RbNa4AuP2 (rubidium sodium gold phosphide) (space group R-3m) by SCAN+rVV10 → unit cell volume (hexagonal axes, Z = 3) 596.6 Å³
Y2ScInN4 (yttrium scandium indium nitride) (space group P2/m) by PET-OMAD-S+D3(BJ) (machine-learned potential) → volume of the conventional unit cell 102.0 Å³, number of atoms in the cell 8